DFT results

crystal  symmetry  case  functional  remark  result
monoclinic RbCm(SO4)2  P2/c, monoclinic  -  HSE06  -  calculated bandgap 7.0 eV
SrYAuTe3  P21/m  electrons  HSE06 with spin–orbit coupling  -  thermopower S with 1e+18 carriers/cm³ at 300 K -385 μV/K; thermopower S with 1e+19 carriers/cm³ at 300 K -196 μV/K; thermopower S with 1e+20 carriers/cm³ at 300 K -63 μV/K
orthorhombic YBr2F  Immm, orthorhombic  -  HSE06  -  calculated bandgap 4.8 eV
Na-ordered P2-NaCo2O4  Pmmn  -  r2SCAN+U shifted to the HSE06 gap  -  calculated E_onset − E_g 0.07 eV; E_onset (direct absorption, α = 10/μm) 2.86 eV; coefficient of direct absorption for 589 nm light 0.00 per μm; ideal solar cell efficiency for a 0.5 μm thick absorber with direct absorption only 14.1 %
orthorhombic CaAgScSe3  Cmcm, orthorhombic  -  r2SCAN shifted to the HSE06 gap  -  static refractive index n(0) 2.77; optical permittivity ε_opt 7.70; real refractive index (589 nm) 3.15; zero-frequency electronic birefringence Δn(0) 0.055; refractive-index anisotropy at 589 nm 0.080; E_onset (direct absorption, α = 1/μm) 1.97 eV
tetragonal Sc5IrGa2  I4/mcm, tetragonal  -  r²SCAN  -  imaginary part of the interband dielectric function at 0.5 eV 73; imaginary part of the interband dielectric function at 0.75 eV 62; imaginary part of the interband dielectric function at 1 eV 41; imaginary part of the interband dielectric function at 1.25 eV 33; imaginary part of the interband dielectric function at 1.5 eV 22; imaginary part of the interband dielectric function at 2 eV 14
rhombohedral Sn7S5Se2  R-3m, rhombohedral  -  PET-OMAD-S (machine-learned potential)  without LO-TO splitting  highest optical phonon frequency at Γ 213 1/cm
orthorhombic LiAgSrCl4  Imma, orthorhombic  -  HSE06  -  calculated bandgap 4.7 eV
rhombohedral Ta3WSe8  R-3m, rhombohedral  -  rev-vdW-DF2  -  formation energy -0.7 eV/atom
(010)-oriented orthorhombic Na4TlI5 surface  Immm, orthorhombic  t_film = 13.2 Å  HSEsol  -  calculated minimum vertical band gap 4.185 eV
hexagonal ordered Hf2In0.5Al0.5N  P-6m2, hexagonal  -  r²SCAN  -  reflectivity (450 nm) 56 %; reflectivity (550 nm) 47 %; reflectivity (633 nm) 50 %; reflectivity (650 nm) 50 %
orthorhombic ordered Mg0.5Cd0.25Zn0.25O  Pmmm, orthorhombic  -  LDA  doubtful  average high-frequency dielectric constant 4.556; n_∞ (orientational average) 2.135